| formula | symmetry | case | method | remark | electron band mass [m_e] |
|---|---|---|---|---|---|
| FeSeS | P2/m | m/n superlattice, m = 1, n = 1 | RPBE | doubtful | 1.99 |
| GaAl2N3 | I4/mmm | -1.5% biaxial strain in the (100) plane | r²SCAN | - | 0.50 |
| ordered ZnTe₀.₅Se₀.₅ | P3m1 | - | LDA | - | 0.09 |
| HfSiC₂ | R3m | - | r²SCAN | doubtful | 0.69 |
| half-Heusler TiNiGe | F-43m | at 12 GPa | AM05 | - | 0.86 |
| 2H-LiNbS₂ | - | under 3 GPa pressure | PBEsol | - | 0.50 |
| GaAlP2 | P-4m2 | - | PBEsol | doubtful | 0.40 |
| perovskite KMgF₃ | Pm3̄m | - | PBE | - | 0.52 |